{"formula": "monoclinic Cu2CdSiTeSe3", "sg": "Cm", "xc": "DFT-r2SCAN", "44 component of the elastic stiffness tensor in Voigt notation [GPa]": 34.5, "55 component of the elastic stiffness tensor in Voigt notation [GPa]": 34.6, "66 component of the elastic stiffness tensor in Voigt notation [GPa]": 16.2, "15 component of the elastic stiffness tensor in Voigt notation [GPa]": 0.6, "25 component of the elastic stiffness tensor in Voigt notation [GPa]": -0.3, "35 component of the elastic stiffness tensor in Voigt notation [GPa]": 0.6}
{"formula": "Zn3BeS4", "sg": "I-42m", "case": "neutral S vacancy, S-rich", "xc": "DFT-r2SCAN", "E_f (unrelaxed) [eV]": 4.80, "change in total magnetization [μB]": 0.0}
{"formula": "tetragonal HfZnGa2", "sg": "P4/mmm", "xc": "DFT-PBEsol", "rigidity modulus [GPa]": 71, "Young's modulus [GPa]": 176}
{"formula": "rhombohedral Bi8Te9", "sg": "R-3m", "xc": "r2SCAN+rVV10", "N(EF) [per eV per atom]": 0.014}
{"formula": "monoclinic ScV3O9(10-1)", "sg": "C2/c", "case": "terminated by a half-occupied layer of O over VO, O and O, from the bulk band edges", "xc": "DFT-HSE06", "surface IP [eV]": 10.2}
{"formula": "TlVO2(SO4)·3H2O", "sg": "P21", "case": "holes", "xc": "HSE06 with spin–orbit coupling", "remark": "The holes are so heavy that they may hop rather than move in bands, which the calculation assumes", "thermopower at 600 K for a doping level of 1e+18 cm⁻³ [μV/K]": 802, "thermopower at 600 K for a doping level of 1e+19 cm⁻³ [μV/K]": 604, "thermopower at 600 K for a doping level of 1e+20 cm⁻³ [μV/K]": 405, "thermopower at 600 K for a doping level of 1e+21 cm⁻³ [μV/K]": 202}
{"formula": "rhombohedral bismuth antimonide", "sg": "R-3m", "xc": "r2SCAN+rVV10", "Sb 5p orbital occupancy per atom": 3.2, "mean energy of the filled antimony 5p states measured from the Fermi level [eV]": -3.04}
{"formula": "InAs(110) (F-43m) on PdSe2(001) (Pbca)", "xc": "r2SCAN+rVV10", "work of separation per unit area [J/m2]": 0.28, "minimum interfacial distance [Å]": 3.24, "interfacial dipole energy [eV]": -0.05}
{"formula": "monoclinic AuSn4Se2S", "sg": "P2/m", "xc": "r2SCAN+rVV10", "46 component of the elastic stiffness tensor in Voigt notation [GPa]": 17.4}
{"formula": "rhombohedral KNaAl2Br8", "sg": "R-3", "xc": "r2SCAN+rVV10", "V/N [Å3/atom]": 31}
{"formula": "film of Cr2AlC(0001) (P63/mmc) on HfO2(001) (P42/nmc), lattice match 2", "xc": "r2SCAN+rVV10 with HSE06 band edges", "remark": "this method failed a lab check: a barrier's change between two metals on one substrate", "φBn [eV]": 1.82, "φBp [eV]": 4.48}
{"formula": "rhombohedral Hf2B2N", "sg": "R-3m", "xc": "r2SCAN, at 300 K with vibrations", "V(300 K) from r2SCAN with phonon contributions [Å3/atom]": 10.72}
{"formula": "Na2Ag2GeSn", "sg": "P-6m2", "xc": "DFT-r2SCAN", "density [g cm⁻³]": 6.033, "average nearest-neighbor distance [Å]": 2.849, "a [Å]": 4.796, "length of lattice vector c [Å]": 6.259, "mean distance between the silver site and the 3 closest atoms [Å]": 2.769}
{"formula": "tetragonal LaSnO", "sg": "P4/nmm", "xc": "r2SCAN+rVV10", "remark": "doubtful", "DOS near EF (about ±0.4 eV) [states/eV per atom]": 0.288}
{"formula": "Cd(10-10) contact to 1L HfS2", "xc": "r2SCAN+rVV10 with HSE06 band edges", "remark": "this method failed a lab check: a barrier's change between two contacts, against spectra", "φBn [eV]": 0.24, "φBp [eV]": 1.814}
{"formula": "monoclinic Mg3CrI8", "sg": "C2/m", "xc": "r2SCAN+U+rVV10", "distance to the convex hull [meV/atom]": 10, "density [g cm⁻³]": 4.64, "formation energy E_f calculated with spin–orbit coupling (SOC) [eV/atom]": -1.031}
{"formula": "Al18.9Si12.3Hf7.3O49.2N12.3 glass", "xc": "r2SCAN+rVV10", "remark": "a learned potential made the glass; this method failed its lab check; its conductivities tend to be low", "Allen–Feldman thermal conductivity κAF at T = 100 K [W m⁻¹ K⁻¹]": 0.397, "Allen–Feldman thermal conductivity κAF at T = 150 K [W m⁻¹ K⁻¹]": 0.605, "Allen–Feldman thermal conductivity κAF at T = 200 K [W m⁻¹ K⁻¹]": 0.765, "Allen–Feldman thermal conductivity κAF at T = 250 K [W m⁻¹ K⁻¹]": 0.884, "Allen–Feldman thermal conductivity κAF at T = 400 K [W m⁻¹ K⁻¹]": 1.09, "Allen–Feldman thermal conductivity κAF at T = 500 K [W m⁻¹ K⁻¹]": 1.16}
{"formula": "monoclinic LiMgFeO3", "sg": "C2", "case": "neutral vacant Li site, 36-atom cell", "xc": "PBEsol+DMFT", "long-time d-shell moment in the paramagnet (maximum over sites) [μB]": 4.654, "maximum equal-time d-shell moment [μB]": 4.689}
{"formula": "tetragonal RbMg4P2As", "sg": "P4/mmm", "xc": "DFT-HSE06", "V/N [Å3/atom]": 25}
{"formula": "tetragonal AlBP2", "sg": "P-4m2", "xc": "DFT-r2SCAN", "harmonic average of the effective mass of holes over crystal directions [mₑ]": 0.320}
{"formula": "tetragonal lithium metatantalate", "sg": "P4mm", "measured": "LiTaO3 (R3c): smallest direct gap 4.9 eV (298 K), band gap 4.6 eV", "xc": "DFT-HSE06", "calculated smallest valence-to-conduction band separation at the same k-point [eV]": 4.86, "calculated band-gap energy (incl. SOC) [eV]": 3.81, "calculated min. direct gap (incl. SOC) [eV]": 4.77}
{"formula": "orthorhombic copper metagermanate", "case": "at 600 K", "xc": "r2SCAN+rVV10", "median phonon group velocity (heat-carrying modes, κ_max direction) [km/s]": 3.1, "median τ of heat-carrying phonons along the κ_max direction [ps]": 1.9}
{"formula": "trigonal NiRu2", "sg": "P-3m1", "xc": "DFT-PBEsol", "lowest zone-center optical phonon frequency (negative if imaginary) [cm^-1]": 110.5, "basal-plane resistivity due to electron-phonon scattering at 300 K [uOhm cm]": 12.96, "e-ph resistivity at 300 K (I ∥ c) [uOhm cm]": 20.10, "λ": 0.684, "electronic MFP λe (T = 300 K) [nm]": 3.502}
{"formula": "monoclinic Cs3YU2Se6", "sg": "C2/m", "xc": "r2SCAN+rVV10", "Se 4p orbital occupancy per atom": 4.8, "centroid of the occupied Se 4p PDOS (E_VBM = 0) [eV]": -3.31}
{"formula": "monoclinic Mo2Rh2Pt5(001)", "sg": "C2/m", "case": "15.6 Å film", "xc": "DFT-r2SCAN", "γ_surf [J/m2]": 3.0}
{"formula": "V2PTe2", "sg": "R-3m", "xc": "r2SCAN with spin–orbit coupling", "m_orb(V) for M ∥ [0.50 1 0] [μB]": -0.004}
{"formula": "RbAl(SO4)2", "sg": "C2/m", "xc": "r2SCAN shifted to the HSE06 gap", "long-wavelength index of refraction": 1.55, "electronic dielectric constant": 2.40, "refractive index n (λ = 589 nm)": 1.56, "birefringence Δn at long wavelengths": 0.018, "589 nm birefringence": 0.019, "Abbe number (νd)": 92}
{"formula": "In7GaO12", "sg": "C2/c", "case": "Sn on In's site, site 4e at 0 0.71 0.25", "xc": "DFT-HSE06", "(+/0) charge transition level above the VBM [eV]": 2.63, "(+/0) charge transition level below the CBM [eV]": 0.02}
{"formula": "B20 RuGe", "case": "at 300 K", "xc": "DFT-r2SCAN", "median mean free path of heat-carrying phonons [nm]": 34, "median group speed of heat-conducting phonon modes [km/s]": 2.8, "median τph (heat carriers) [ps]": 11}
{"formula": "hexagonal HfTi5", "sg": "P-62m", "xc": "DFT-r2SCAN", "enthalpy of formation [eV/atom]": 0.0}
{"formula": "Cd2GaSbO6", "sg": "R3", "xc": "DFT-r2SCAN", "conduction-band effective mass [mₑ]": 0.21}
{"formula": "tetragonal Hf5MoZn4", "sg": "P4/mmm", "xc": "DFT-r2SCAN", "small-sphere absorption in water over the 400–700 nm range [μm²/μm³]": 12, "small-sphere absorption in water over the 700–1350 nm range [μm²/μm³]": 5.1}